First-principles data

[r2SCAN] Li4Sc3USe8 (space group R-3m): electrons per atom (filled shells, Sc 3d) = 1.6, electrons per atom (filled shells, U 6d) = 2.3, electrons per atom (filled shells, U 5f) = 3.1, band centre from the Fermi level (filled shells, U 5f) = -0.82 eV, electrons per atom (filled shells, Se 4p) = 4.8, band centre from the Fermi level (filled shells, Se 4p) = -3.74 eV
[r2SCAN] RhIrIn2 (space group Pmmm): electrons per atom (filled shells, Rh 4d) = 8.5, band centre from the Fermi level (filled shells, Rh 4d) = -2.38 eV, electrons per atom (filled shells, Ir 5d) = 8.2, band centre from the Fermi level (filled shells, Ir 5d) = -2.59 eV, electrons per atom (filled shells, In 5s) = 0.9, band centre from the Fermi level (filled shells, In 5s) = -7.05 eV